According to DFT (r2SCAN), Ba2Pd6GeB in R-3m has a principal component of the electric field gradient at the boron site of 0.25 ×10²¹ V/m², an electric field gradient asymmetry η at the boron nucleus of 0.00, a magnitude of the B quadrupole coupling constant of 0.243 MHz and a max. NQR freq. (B) of 0.121 MHz.
At the r²SCAN+rVV10 level, Rb2KNaI4 in P2/m shows a principal component of the electric field gradient at the potassium site of 0.48 ×10²¹ V/m², an electric field gradient asymmetry η at the potassium nucleus of 0.68, a magnitude of the K quadrupole coupling constant of 0.695 MHz, a max. NQR freq. (K) of 0.373 MHz, a principal component of the electric field gradient at the sodium site of 0.113 ×10²¹ V/m² and an electric field gradient asymmetry η at the sodium nucleus of 0.14.
According to DFT (r2SCAN), Y2Ag7 in Cmcm has a principal component of the electric field gradient at the yttrium site of -1.84 ×10²¹ V/m² and an electric field gradient asymmetry η at the yttrium nucleus of 0.31.
According to DFT (r2SCAN), Hf5Mn4Co in P4/mmm has a principal component of the electric field gradient at the cobalt site of -2.39 ×10²¹ V/m², an electric field gradient asymmetry η at the cobalt nucleus of 0.00, a magnitude of the Co quadrupole coupling constant of 24.3 MHz and a max. NQR freq. (Co) of 5.20 MHz.
According to r²SCAN+rVV10, C24H32I6N4Pb in P-1 has a principal component of the electric field gradient at the lead site of 9.71 ×10²¹ V/m² and an electric field gradient asymmetry η at the lead nucleus of 0.17.
At the DFT (r2SCAN) level, Mg6PdZn in I4/mmm shows a principal component of the electric field gradient at the palladium site of 0.46 ×10²¹ V/m², an electric field gradient asymmetry η at the palladium nucleus of 0.00, a magnitude of the Pd quadrupole coupling constant of 7.38 MHz, a max. NQR freq. (Pd) of 2.21 MHz, a principal component of the electric field gradient at the zinc site of 1.19 ×10²¹ V/m² and an electric field gradient asymmetry η at the zinc nucleus of 0.00.
At the DFT (r2SCAN) level, Sr3Pd2Al3 in Pnma shows a principal component of the electric field gradient at the palladium site of -5.43 ×10²¹ V/m², an electric field gradient asymmetry η at the palladium nucleus of 0.44, a magnitude of the Pd quadrupole coupling constant of 86.7 MHz and a max. NQR freq. (Pd) of 25.1 MHz.
At the r²SCAN+U level, CaMnO(BO3) in Pnma shows a principal component of the electric field gradient at the calcium site of 3.05 ×10²¹ V/m², an electric field gradient asymmetry η at the calcium nucleus of 0.24, a magnitude of the Ca quadrupole coupling constant of 3.01 MHz, a max. NQR freq. (Ca) of 0.642 MHz, a principal component of the electric field gradient at the manganese site of -3.01 ×10²¹ V/m² and an electric field gradient asymmetry η at the manganese nucleus of 0.57.
According to r²SCAN+rVV10, C12H8CdCl2N2 in C2/c has a principal component of the electric field gradient at the nitrogen site of -7.48 ×10²¹ V/m², an electric field gradient asymmetry η at the nitrogen nucleus of 0.13, a magnitude of the N quadrupole coupling constant of 3.70 MHz, a max. NQR freq. (N) of 2.90 MHz, a principal component of the electric field gradient at the cadmium site of 8.45 ×10²¹ V/m² and an electric field gradient asymmetry η at the cadmium nucleus of 0.20.
According to DFT (r2SCAN), SrMo2Ge2C in P4/mmm has a principal component of the electric field gradient at the carbon site of 2.79 ×10²¹ V/m² and an electric field gradient asymmetry η at the carbon nucleus of 0.00.
At the r²SCAN+rVV10 level, C9H16B10O in P-1 shows a principal component of the electric field gradient at the oxygen site of 14.7 ×10²¹ V/m², an electric field gradient asymmetry η at the oxygen nucleus of 0.39, a magnitude of the O quadrupole coupling constant of 9.08 MHz and a max. NQR freq. (O) of 2.65 MHz.
At the r²SCAN+U level, K3Ca2PuO6 in C2/m shows a principal component of the electric field gradient at the calcium site of 2.94 ×10²¹ V/m², an electric field gradient asymmetry η at the calcium nucleus of 0.04, a magnitude of the Ca quadrupole coupling constant of 2.90 MHz and a max. NQR freq. (Ca) of 0.621 MHz.
At the DFT (r2SCAN) level, CsTa(AsO4)2 in C2/m shows a principal component of the electric field gradient at the cesium site of 4.67 ×10²¹ V/m², an electric field gradient asymmetry η at the cesium nucleus of 0.95, a magnitude of the Cs quadrupole coupling constant of 0.387 MHz, a max. NQR freq. (Cs) of 0.075 MHz, a principal component of the electric field gradient at the tantalum site of 7.03 ×10²¹ V/m² and an electric field gradient asymmetry η at the tantalum nucleus of 0.67.
According to DFT (r2SCAN), Ag7Au3In2 in Cmmm has a principal component of the electric field gradient at the indium site of -11.5 ×10²¹ V/m², an electric field gradient asymmetry η at the indium nucleus of 0.28, a magnitude of the In quadrupole coupling constant of 214 MHz and a max. NQR freq. (In) of 35.4 MHz.
At the DFT (r2SCAN) level, TlCO3 in R-3 shows a principal component of the electric field gradient at the carbon site of 2.84 ×10²¹ V/m², an electric field gradient asymmetry η at the carbon nucleus of 0.00, a principal component of the electric field gradient at the oxygen site of 11.9 ×10²¹ V/m², an electric field gradient asymmetry η at the oxygen nucleus of 0.98, a magnitude of the O quadrupole coupling constant of 7.38 MHz and a max. NQR freq. (O) of 1.96 MHz.
At the DFT (r2SCAN) level, Ca2MgRhO6 in C2/m shows a principal component of the electric field gradient at the calcium site of -2.49 ×10²¹ V/m², an electric field gradient asymmetry η at the calcium nucleus of 0.48, a magnitude of the Ca quadrupole coupling constant of 2.46 MHz, a max. NQR freq. (Ca) of 0.514 MHz, a principal component of the electric field gradient at the magnesium site of -0.34 ×10²¹ V/m² and an electric field gradient asymmetry η at the magnesium nucleus of 0.45.